First-principles data

* thallium lead cerium sulfide (Tl2PbCeS4) (P2/m, #10): r²SCAN+rVV10 electron density of states mass 15 m_e, effective density of conduction states at 300 K 1.4e+21 per cm³, distance to the next conduction band 0.00 eV, hole mass 0.52 m_e, hole density of states mass 1.1 m_e, effective density of valence states at 300 K 2.8e+19 per cm³
* LiTl2AgTe2 (Ibam): r²SCAN+rVV10 electron density of states mass 0.53 m_e, effective density of conduction states at 300 K 9.7e+18 per cm³, distance to the next conduction band 0.83 eV, hole mass 0.51 m_e, hole density of states mass 2.2 m_e, effective density of valence states at 300 K 8.1e+19 per cm³